* molybdomenite (PbSeO<sub>3</sub>): r2SCAN+rVV10 mean on-site force constant Φ<sub>ii</sub> of Pb 75 N/m, mean on-site force constant Φ<sub>ii</sub> of Se 552 N/m, mean on-site force constant Φ<sub>ii</sub> of O 197 N/m